CuLa2PdZn4 (Amm2) by r2SCAN meta-GGA => real part of the dielectric function at 633 nm -2.4, imaginary relative permittivity (2nk) at 633 nm 26
C18H20MnN4O8 (P-1) by r2SCAN+rVV10 and HSE06 => wavenumber ν̃ of the most intense IR line 2209 1/cm, intensity of the strongest infrared line 3544 km/mol, IR intensity summed over all modes 18601 km/mol, ωLO,max 3423 1/cm
Cs2NiP2S6 (P21/c) by r2SCAN+rVV10 => per-atom electron population of the occupied Cs(5p) states 6.0, band center ε_5p − E_VBM of occupied Cs states -7.82 eV, per-atom electron population of the occupied Ni(3d) states 8.5, band center ε_3d − E_VBM of occupied Ni states -2.23 eV, per-atom electron population of the occupied P(3p) states 2.9, per-atom electron population of the occupied S(3p) states 4.7
HLiN2O6 (C2/c) by r2SCAN meta-GGA => ΔHf -0.69 eV atom⁻¹
BaCaF6Ni (P-31c) by HSE06 hybrid DFT => ε∞ 2.08, refractive index 1.44, optical anisotropy Δn 0.012, sub-gap reflectivity R 0.033, αe 9.53 Å³ per formula unit
KLiBiF6 (P-31c) by r2SCAN meta-GGA => Bader partial charge averaged over K sites 0.92 e, Bader partial charge averaged over Li sites 0.92 e, Bader partial charge averaged over Bi sites 2.53 e, Bader partial charge averaged over F sites -0.73 e
Ag2Se2SnTe (Cmc21), H_i defect, under the most favorable growth conditions for the defect by r2SCAN+rVV10 with HSE06 band edges => defect formation enthalpy with the Fermi energy at midgap 1.18 eV
AgHg5O6 (P-1) by r2SCAN+rVV10 => Ag-site μ_spin magnitude (incl. SOC) 0.38 μB